Simulation summary

We ran r²SCAN on the (111) face of Al1 B2 Co2 [Cmmm, No. 65] (remark: on (111), N next to Al, H to B and Co) and found that its energy of NH3's fragments side by side in r2SCAN is -0.28 eV. When the (130) surface of Zr4SiC2 [Cmcm] is calculated with r²SCAN (remark: on (130), N next to Zr, H to Si and Zr), the energy of NH3's fragments side by side in r2SCAN is -1.61 eV.